Simulation summary

When cubic perovskite caesium cadmium fluoride(210) surface (terminated by half a layer of CsF, with CdF2 beneath) is calculated with r²SCAN, the energy of occupied surface states above the valence band maximum is 0.13 eV, the energy separation of unfilled surface states below the conduction-band bottom is 0.22 eV and the direction-averaged surface stress (tensile positive) is 0.2 N/m.
When scandium orthoaluminate perovskite(001) surface (#62) (terminated by 2 O, with O beneath) is calculated with r²SCAN, the energy of occupied surface states above the valence band maximum is 0.31 eV, the energy separation of unfilled surface states below the conduction-band bottom is 0.68 eV and the direction-averaged surface stress (tensile positive) is 3.7 N/m.
When orthorhombic BaFe2(P2O7)F2(021) surface (#59) (terminated by O (out of OF), with 2 O, F (out of OF) and P beneath) is calculated with r2SCAN+U, the energy of occupied surface states above the valence band maximum is 0.19 eV, the energy separation of unfilled surface states below the conduction-band bottom is 0.48 eV and the direction-averaged surface stress (tensile positive) is 1.0 N/m.
We ran r²SCAN on the (100) surface of Ca2Ge7O16 (P-4b2) (ending in O over O and Ge) and found that its energy of occupied surface states above the valence band maximum is 1.48 eV and its direction-averaged surface stress (tensile positive) is -0.7 N/m.
When triclinic Mg3Fe4V6O24(010) surface (#2) (terminated by O (out of FeO3), with FeO2 (out of FeO3) and V beneath) is calculated with r2SCAN+U, the energy of occupied surface states above the valence band maximum is 0.48 eV and the direction-averaged surface stress (tensile positive) is 1.7 N/m.
When monoclinic rubidium fluorosulfite(001) surface (#11) (terminated by 2 O, with Rb beneath) is calculated with r²SCAN, the energy of occupied surface states above the valence band maximum is 0.12 eV and the direction-averaged surface stress (tensile positive) is 0.3 N/m.
We ran r²SCAN on α-PbO2-type tin(IV) oxide(023) surface (SnO2-terminated, with SnO2 beneath) and found that its energy of occupied surface states above the valence band maximum is 0.24 eV and its direction-averaged surface stress (tensile positive) is 0.8 N/m.
When triclinic BaMnP2O7(01-1) surface (#2) (O-terminated, with O and Ba beneath) is calculated with r2SCAN+U, the energy of occupied surface states above the valence band maximum is 0.59 eV, the energy separation of unfilled surface states below the conduction-band bottom is 0.15 eV and the direction-averaged surface stress (tensile positive) is -0.4 N/m.
We ran r²SCAN on elpasolite Cs2NaBiF6(111) surface (#225) (terminated by half a layer of Na, with CsF3 beneath) and found that its energy of occupied surface states above the valence band maximum is 0.12 eV and its direction-averaged surface stress (tensile positive) is -0.3 N/m.
When orthorhombic Sm3OsO7(101) surface (#63) (terminated by half a layer of O, with O and O beneath) is calculated with r²SCAN (remark: 4f levels left out), the energy of occupied surface states above the valence band maximum is 0.70 eV, the energy separation of unfilled surface states below the conduction-band bottom is 0.19 eV and the direction-averaged surface stress (tensile positive) is 1.3 N/m.
When rhombohedral Lu3AlO6(21-34) surface (#148) (LuO-terminated, with LuO2 beneath) is calculated with r²SCAN, the energy of occupied surface states above the valence band maximum is 0.74 eV, the energy separation of unfilled surface states below the conduction-band bottom is 1.33 eV and the direction-averaged surface stress (tensile positive) is 0.3 N/m.
We ran r2SCAN+U on the (010) surface of Y3CoO6 (Cmc21) (ending in 2 O over O and 3 Y) and found that its energy of occupied surface states above the valence band maximum is 0.43 eV and its direction-averaged surface stress (tensile positive) is -1.0 N/m.
When the (100) surface of Ba4Sn3O10 (Cmce) (ending in half a plane of O over 2 O and Ba4Sn3O4) is calculated with r²SCAN, the energy of occupied surface states above the valence band maximum is 0.74 eV, the energy separation of unfilled surface states below the conduction-band bottom is 0.32 eV and the direction-averaged surface stress (tensile positive) is 0.4 N/m.
We ran r²SCAN on tetragonal Ca4AsNSe(100) surface (#107) (Ca4AsNSe-terminated, with Ca4AsNSe beneath) and found that its energy of occupied surface states above the valence band maximum is 0.20 eV and its direction-averaged surface stress (tensile positive) is 0.4 N/m.
We ran r²SCAN on the (210) surface plane of barite-type barium chromate(VI) (O-terminated, with O and BaCrO2 beneath) and found that its energy of occupied surface states above the valence band maximum is 0.57 eV and its direction-averaged surface stress (tensile positive) is 1.1 N/m.